## ScNi2B2C [I4/mmm]
DFT (r2SCAN) results
total magnetic moment: 0.00 μB per formula unit

## LaTa$_{4}$O$_{12}$ [Im$\bar{3}$m, No. 229]
DFT (r2SCAN) results
remark: the magnetic order is undecided
total magnetic moment: 0.99 μB per formula unit